Simulation summary

## rock salt lead telluride [Fm-3m, No. 225]
LDA results
cell volume: 258.9 Å³
number of atoms in the cell: 8
volume per atom: 32.37 Å³

## IrMn [Pm-3m, No. 221]
PBEsol results
cell volume: 27.06 Å³
number of formula units Z: 1

## LaRu2Sb2 [P4/nmm, No. 129]
r2SCAN results
cell volume (Z = 2): 216.4 Å³
volume per atom: 21.64 Å³

## Mo3N2 [R-3m, No. 166]
PET-MAD-S 1.6 (machine-learned potential) results
cell volume (hexagonal axes, Z = 3): 168.3 Å³

## ScMgBi2 [P-3m1]
r2SCAN+rVV10 results
cell volume (Z = 1): 109.4 Å³

## half-Heusler HfIrSb [F-43m]
r2SCAN+rVV10 results
cell volume (12 atoms): 247.6 Å³

## TiMo5Ir2 [P-4m2]
MACE-MPA-0 (machine-learned potential) results
cell volume (Z = 1): 121.6 Å³

## Mg7Ag2Au2 [Imm2, No. 44]
r2SCAN results
cell volume: 420.0 Å³
number of atoms in the cell: 22